Crystal	Symmetry	Method	Strongest infrared line [cm-1]	Strongest infrared line's intensity [km/mol]	Total infrared intensity [km/mol]	Highest polar longitudinal frequency [cm-1]
ErZnAsO	P4/nmm	r2SCAN	365	1340	2921	555
Ca4V2O9	P-3c1	r2SCAN	589	4781	15846	775
Cr2ZrO8	P-3m1	r2SCAN+rVV10 and r2SCAN	809	10193	16548	1096
K₂MnV₂O₇	P4̄2₁m	r2SCAN+U and HSE06	768	2950	7293	981
Na2Cu5Si4O14	P-1	PBEsol+U	869	2327	15409	1048
LaHBr₂	P6₃/mmc	r2SCAN+rVV10 and r2SCAN	1019	3891	4254	1124
BeCdSn₂P₄	I4̄	r2SCAN	478	1031	2829	528
Pr₄O₄Se₃	Amm2	r2SCAN	331	2314	8069	519
lithium tetrabromogallate	P2₁/c	r2SCAN+rVV10 and r2SCAN	276	172	1012	313
K₅AuP₂	P6₃/mmc	r2SCAN+rVV10 and r2SCAN	287	751	1541	324
vanadium pentoxide	Pbam	r2SCAN	542	6249	15483	1051
Mg₂SnSe₄	Pnma	r2SCAN+rVV10 and r2SCAN	233	358	2223	321